Computed values

* hexagonal Li3Hg (P6_3/mmc, no. 194), wavelength: 300, thickness: 10: PBE, for the best-conducting or the mean polarisation lowest plasmon energy ħω_p (highest-conductivity or averaged polarization) 6.91 eV
* BaPbSn4 (P6/mmm), wavelength: 800, thickness: 10: PBEsol, for the best-conducting or the mean polarisation lowest plasmon energy ħω_p (highest-conductivity or averaged polarization) 11.56 eV
* cubic PdTl (Pm-3m, no. 221): r2SCAN, for the best-conducting or the mean polarisation lowest plasmon energy ħω_p (highest-conductivity or averaged polarization) 10.49 eV
* TaIr (Pmma): r2SCAN, for the best-conducting or the mean polarisation lowest plasmon energy ħω_p (highest-conductivity or averaged polarization) 14.92 eV